DFT results

r2SCAN meta-GGA run on wurtzite GaN, Li_Ga–Hᵢ finished: binding energy (positive if they attract) (Li_Ga(-1) + H_i(+1) → Li_Ga–H_i(0)) = 2.07 eV, binding energy (positive if they attract) (Li_Ga(-2) + H_i(+1) → Li_Ga–H_i(-1)) = 2.58 eV
HSE06 hybrid DFT run on zincblende AsGa, B_Ga–O_As finished: binding energy (positive if they attract) (Fermi level at the valence band's top) = 0.14 eV, binding energy (positive if they attract) (Fermi level at mid-gap) = 0.14 eV, binding energy (positive if they attract) (between neutral defects) = 0.21 eV
HSE06 hybrid DFT run on GaSb-I, Ga_Sb–Hᵢ finished: binding energy (positive if they attract) (Fermi level at mid-gap) = 1.41 eV
HSE06 hybrid DFT run on baddeleyite-type HfO₂, S_O–Oᵢ (remark: S_O–O_i(+4) has rearranged away from the named sites) finished: binding energy (positive if they attract) (S_O(+4) + O_i(0) → S_O–O_i(+4)) = 3.62 eV
HSE06 hybrid DFT run on HfO₄Zr [Pc, No. 7], Al_Hf–La_Zr, ordered mixed crystal (remark: the host may rearrange around Al_Hf–La_Zr(+1); a lower state of Al_Hf–La_Zr(+1) may be missing; Al_Hf–La_Zr can rearrange into a lower defect; the host may rearrange around Al_Hf(+1); the host may rearrange around La_Zr(+2)) finished: binding energy (positive if they attract) (Fermi level at the host's own trapped hole's level) = 1.54 eV
r2SCAN meta-GGA run on GaInO₄Zn [P2/m, No. 10], Zn_Ga–V_Ga, ordered mixed crystal (remark: v_Ga(-2) can rearrange into a lower defect; v_Ga can rearrange into a lower defect) finished: binding energy (positive if they attract) (Zn_Ga(-1) + v_Ga(-2) → Zn_Ga–v_Ga(-3)) = -0.58 eV
r2SCAN meta-GGA run on alpha-quartz O₂Si [P3₂21, No. 154], Al_Si–Hf_Si (remark: the host may rearrange around Al_Si–Hf_Si(+1)) finished: binding energy (positive if they attract) (Al_Si(+1) + Hf_Si(0) → Al_Si–Hf_Si(+1)) = -0.18 eV
HSE06 hybrid DFT run on diamond cubic Si [Fd-3m], In on Si's site next to Se on Si's site finished: binding energy (positive if they attract) (In_Si(-1) + Se_Si(+2) → In_Si–Se_Si(+1)) = 1.59 eV, binding energy (positive if they attract) (In_Si(-1) + Se_Si(+1) → In_Si–Se_Si(0)) = 1.19 eV
HSE06 hybrid DFT run on CaF₂ [Fm3̄m, No. 225], La_Ca–V_F (remark: the host may rearrange around La_Ca(-1)) finished: binding energy (positive if they attract) (La_Ca(-1) + v_F(-1) → La_Ca–v_F(-2)) = 0.05 eV
PBE0 run on wurtzite OZn [P6₃mc, No. 186], Al_Zn–Ga_Zn finished: binding energy (positive if they attract) (Al_Zn(+1) + Ga_Zn(+1) → Al_Zn–Ga_Zn(+2)) = -0.59 eV
HSE06 hybrid DFT run on wurtzite AlN [P6₃mc, No. 186], Ga_Al–Nᵢ finished: binding energy (positive if they attract) (Fermi level at the valence band's top) = 0.29 eV, binding energy (positive if they attract) (Fermi level at mid-gap) = -0.06 eV, binding energy (positive if they attract) (Fermi level at the conduction band's bottom) = 0.01 eV, binding energy (positive if they attract) (between neutral defects) = -0.08 eV
HSE06 hybrid DFT run on rhombohedral AlLaO₃, Hf_Al–N_O (remark: Hf_Al–N_O(+5) is lower with its parts further apart; Hf_Al–N_O(+5) may not be converged) finished: binding energy (positive if they attract) (Hf_Al(+1) + N_O(+4) → Hf_Al–N_O(+5)) = -0.89 eV
r2SCAN meta-GGA run on sapphire (Al₂O₃), C_Al–Mg_Al finished: binding energy (positive if they attract) (C_Al(+2) + Mg_Al(0) → C_Al–Mg_Al(+2)) = 0.92 eV, binding energy (positive if they attract) (C_Al(+1) + Mg_Al(0) → C_Al–Mg_Al(+1)) = 0.95 eV, binding energy (positive if they attract) (C_Al(+1) + Mg_Al(-1) → C_Al–Mg_Al(0)) = 0.83 eV, binding energy (positive if they attract) (C_Al(0) + Mg_Al(-1) → C_Al–Mg_Al(-1)) = 0.36 eV, binding energy (positive if they attract) (C_Al(-1) + Mg_Al(-1) → C_Al–Mg_Al(-2)) = -0.05 eV
r2SCAN meta-GGA run on β-CSi, V_C–Hᵢ finished: binding energy (positive if they attract) (v_C(+2) + H_i(-1) → v_C–H_i(+1)) = 2.43 eV, binding energy (positive if they attract) (v_C(+1) + H_i(-1) → v_C–H_i(0)) = 2.11 eV
HSE06 hybrid DFT run on monoclinic O₂Zr [P2₁/c, No. 14], Si_Zr–Oᵢ finished: binding energy (positive if they attract) (Si_Zr(0) + O_i(+1) → Si_Zr–O_i(+1)) = 0.99 eV, binding energy (positive if they attract) (Si_Zr(0) + O_i(0) → Si_Zr–O_i(0)) = 0.63 eV, binding energy (positive if they attract) (Si_Zr(0) + O_i(-2) → Si_Zr–O_i(-2)) = 0.80 eV
HSE06 hybrid DFT run on diamond-cubic Ge, S_Ge–Oᵢ finished: binding energy (positive if they attract) (S_Ge(+2) + O_i(0) → S_Ge–O_i(+2)) = 0.42 eV, binding energy (positive if they attract) (S_Ge(+1) + O_i(0) → S_Ge–O_i(+1)) = 0.44 eV, binding energy (positive if they attract) (S_Ge(0) + O_i(0) → S_Ge–O_i(0)) = 0.46 eV
HSE06 hybrid DFT run on monoclinic Ga₂O₃, Be_Ga–Ca_Ga (remark: the host may rearrange around Be_Ga–Ca_Ga(+1)) finished: binding energy (positive if they attract) (Fermi level at the host's own trapped hole's level) = 0.99 eV
r2SCAN meta-GGA run on sinoite (N₂OSi₂), O_N–Hᵢ (remark: the host may rearrange around O_N–H_i(-2)) finished: binding energy (positive if they attract) (O_N(-1) + H_i(-1) → O_N–H_i(-2)) = 0.37 eV
HSE06 hybrid DFT run on cubic O₃Y₂, Al_Y–Ca_Y finished: binding energy (positive if they attract) (Fermi level at mid-gap) = 0.11 eV, binding energy (positive if they attract) (Fermi level at the conduction band's bottom) = -0.24 eV, binding energy (positive if they attract) (between neutral defects) = 0.77 eV
HSE06 hybrid DFT run on hexagonal La₂O₃, Sr_La–Hᵢ finished: binding energy (positive if they attract) (Sr_La(-1) + H_i(+1) → Sr_La–H_i(0)) = 0.27 eV, binding energy (positive if they attract) (Sr_La(-1) + H_i(-1) → Sr_La–H_i(-2)) = -0.08 eV
PBE0 run on rutile SnO2 [P42/mnm], Ga on Sn's site next to Ta on Sn's site finished: binding energy (positive if they attract) (Ga_Sn(0) + Ta_Sn(+1) → Ga_Sn–Ta_Sn(+1)) = 0.20 eV, binding energy (positive if they attract) (Ga_Sn(-1) + Ta_Sn(+1) → Ga_Sn–Ta_Sn(0)) = 0.55 eV
PBE0 run on BN [F4̄3m, No. 216], O_N–Hᵢ finished: binding energy (positive if they attract) (O_N(+1) + H_i(+1) → O_N–H_i(+2)) = -0.64 eV, binding energy (positive if they attract) (O_N(+1) + H_i(-1) → O_N–H_i(0)) = 2.31 eV
HSE06 hybrid DFT run on c-In₂O₃, C_O–Fᵢ (remark: C_O–F_i(+2) can rearrange into a lower defect; F_i can rearrange into a lower defect) finished: binding energy (positive if they attract) (Fermi level at the conduction band's bottom) = 0.90 eV, binding energy (positive if they attract) (between neutral defects) = 2.51 eV
r2SCAN meta-GGA run on O₄SiZr [I4₁/amd, No. 141], F_O–V_Si (remark: F_O–v_Si can rearrange into a lower defect; v_Si can rearrange into a lower defect) finished: binding energy (positive if they attract) (F_O(+1) + v_Si(-4) → F_O–v_Si(-3)) = 3.28 eV
r2SCAN meta-GGA run on diamond (C), Al_C–Cᵢ (remark: the host may rearrange around Al_C–C_i(-3)) finished: binding energy (positive if they attract) (Al_C(-1) + C_i(-2) → Al_C–C_i(-3)) = 2.15 eV
r2SCAN meta-GGA run on zircon-type HfO₄Si, F_O–V_Si (remark: the host may rearrange around F_O–v_Si(0); F_O–v_Si can rearrange into a lower defect; v_Si can rearrange into a lower defect) finished: binding energy (positive if they attract) (F_O(+1) + v_Si(-1) → F_O–v_Si(0)) = 2.62 eV
HSE06 hybrid DFT run on rutile TiO2 [P42/mnm], vacancy of O next to a vacancy of Ti (remark: sensitive to the host's soft mode; the host may rearrange around v_O–v_Ti(+2); a lower state of v_O–v_Ti(+2) may be missing; the host may rearrange around v_Ti(0)) finished: binding energy (positive if they attract) (Fermi level at the host's own trapped hole's level) = 0.24 eV
HSE06 hybrid DFT run on zincblende GeSi, B_Ge–Fᵢ, ordered mixed crystal (remark: B_Ge–F_i(0) can rearrange into a lower defect; B_Ge–F_i can rearrange into a lower defect; F_i(+1) can rearrange into a lower defect; F_i can rearrange into a lower defect) finished: binding energy (positive if they attract) (Fermi level at the valence band's top) = 0.66 eV
HSE06 hybrid DFT run on zincblende InP, S_P–S_P finished: binding energy (positive if they attract) (Fermi level at the valence band's top) = -0.28 eV, binding energy (positive if they attract) (Fermi level at mid-gap) = -0.28 eV, binding energy (positive if they attract) (Fermi level at the conduction band's bottom) = -0.28 eV, binding energy (positive if they attract) (between neutral defects) = -0.28 eV
r2SCAN meta-GGA run on sphalerite (SZn), Cl_S–V_Zn (remark: the host may rearrange around Cl_S–v_Zn(+1)) finished: binding energy (positive if they attract) (Cl_S(+1) + v_Zn(0) → Cl_S–v_Zn(+1)) = 0.82 eV
r2SCAN meta-GGA run on zincblende GaP, Te_P–Hᵢ finished: binding energy (positive if they attract) (Te_P(+1) + H_i(-1) → Te_P–H_i(0)) = 0.89 eV